[HSE06+D3] MnGeTeO6 in P-31c: cell volume = 198.5 Å³, number of formula units Z = 2, volume per atom = 11.03 Å³
[r²SCAN] Ti4RuCu3 in P4mm: conventional cell volume (Z = 1) = 114.6 Å³
[PBEsol] NiB in Pnma: volume of the conventional unit cell (Z = 4) = 62.97 Å³, volume per atom = 7.871 Å³
[r²SCAN] Rb2AgAsS4 in P-1: cell volume = 457.4 Å³, number of formula units Z = 2
[r²SCAN] LaSmSiO5 in P212121: volume of the conventional unit cell = 451.5 Å³, number of formula units Z = 4, volume per atom = 14.11 Å³
[PET-OMat-S (machine-learned potential)] SrPtAl2 in R-3m: unit cell volume (hexagonal axes, Z = 3) = 279.4 Å³
[r²SCAN] SrIrN in P42/mmc: volume of the unit cell = 111.4 Å³, number of atoms in the cell = 6, volume per atom = 18.57 Å³
[rev-vdW-DF2] PbLuAuSe3 in Cmc21: cell volume V = 635.0 Å³, number of atoms in the cell = 24, volume per atom = 26.46 Å³
[PBE0] Ba2TaVO6 in I4/mmm: cell volume = 264.2 Å³, number of formula units Z = 2
[r2SCAN+U] scheelite-type PbWO4: unit cell volume (24 atoms) = 361.4 Å³
[PBEsol] La2AgPb in Fm-3m: cell volume (16 atoms) = 461.0 Å³
[BEEF-vdW] HgSnZn2Te4 in I-4: volume of the conventional unit cell (Z = 2) = 580.6 Å³
[PBEsol] Sn4SeTe3 in R-3m: volume of the unit cell (hexagonal axes) = 715.4 Å³, number of formula units Z = 3, volume per atom = 29.81 Å³
[PBEsol] SrZn3Ga in I4mm: unit cell volume (Z = 2) = 195.4 Å³
[rev-vdW-DF2] SnF2O3S2 in P3121: unit cell volume = 373.4 Å³, number of atoms in the cell = 24
[PBEsol] ordered In0.25Ga0.625Al0.125N in Cm: unit cell volume = 390.1 Å³, number of atoms in the cell = 32
[PBEsol] ordered Cd0.25Zn0.75Se0.75Te0.25 in R3m: volume of the conventional unit cell (hexagonal axes, 24 atoms) = 602.2 Å³
[r²SCAN] K2Ta2WO9 in P3m1: unit-cell volume (Z = 1) = 183.7 Å³
[HSE06] AgSbF4 in P4/mmm: conventional cell volume (6 atoms) = 89.07 Å³
[PBE] NaLiMn2S4 in Pmm2 (remark: not the ground state): unit-cell volume (8 atoms) = 140.9 Å³
[HSE06] NaAlS2 in R-3m: unit cell volume (hexagonal axes) = 214.3 Å³, number of atoms in the cell = 12, volume per atom = 17.86 Å³
[HSE06] SrPdAg4 in F-43m: cell volume V = 495.2 Å³, number of formula units Z = 4
[r²SCAN] Sc2Ir3Sn2 in R3m: volume of the unit cell (hexagonal axes) = 385.4 Å³, number of formula units Z = 3
[r²SCAN] Sc4AuIn3 in P4/mmm: unit-cell volume = 173.3 Å³, number of atoms in the cell = 8
[rev-vdW-DF2] CuO2F in C2221: conventional cell volume = 171.9 Å³, number of atoms in the cell = 16
[r²SCAN] K2NaAlAs2 in Ibam: unit cell volume (24 atoms) = 649.4 Å³
[r2SCAN+rVV10] PaOTeBr in R3m: volume of the conventional unit cell (hexagonal axes, 12 atoms) = 295.2 Å³
[SevenNet-0+D3(BJ) (machine-learned potential)] HfSe2 in P21/c: unit cell volume (Z = 4) = 265.9 Å³, volume per atom = 22.16 Å³
[r2SCAN+U+rVV10] CsCrSn2Br8 in P-1: unit cell volume = 396.4 Å³, number of formula units Z = 1
[r²SCAN] WPt2Ni2 in C2/m: conventional cell volume (Z = 2) = 134.0 Å³, volume per atom = 13.40 Å³
[PET-MAD-S 1.6 (machine-learned potential)] Ba2GaVO6 in Fm-3m: cell volume (40 atoms) = 491.8 Å³
[r²SCAN] Ag3Ni4ScO12 in Im-3: cell volume (40 atoms) = 388.0 Å³